Simulation summary

SnGe₂Si₅ (I4̄2m) by AM05 => lowest optical phonon frequency at Γ (imaginary shown as negative) 87.09 1/cm
ZrVO₄ (C2/m) by r2SCAN+U and HSE06 => electronic part of the relative permittivity (ε_el) 4.30, lattice contribution to the permittivity ε_latt 11.4, index of refraction 2.07, birefringence δ 0.096, sub-bandgap reflectance 0.122, α_el 9.86 Å³ per formula unit
(100)-oriented Ba₂In₂O₅ surface (Pmm2), terminated by In₂O₃ over Ba₂O₂, from the bulk band edges by r2SCAN meta-GGA => VBM depth below vacuum 5.1 eV
Pu2C2I (C2/c) by r2SCAN meta-GGA => electron occupation of the 6d subshell per plutonium atom 2.1, electron occupation of the 5f subshell per plutonium atom 5.3, centre of gravity of the occupied Pu 5f states with respect to the top of the valence band -1.09 eV, electron occupation of the 2p subshell per carbon atom 2.9, electron occupation of the 5p subshell per iodine atom 5.0, centre of gravity of the occupied I 5p states with respect to the top of the valence band -4.66 eV
Sr3InAs3 (Pnma) by r2SCAN+rVV10 => E_form -1.2 eV atom⁻¹
Mg₃Ni₄Al (P4/mmm) by r2SCAN meta-GGA => E_form -0.2 eV atom⁻¹
Mg₂ZnCrN₄ (I4̄2m) by r2SCAN meta-GGA => m_e* 0.93 m_e
CaY₅Pd₆ (Immm) by r2SCAN meta-GGA => width of the hyperbolic region 0.00 eV, avg. Im ε_inter for λ from 800 to 2500 nm 11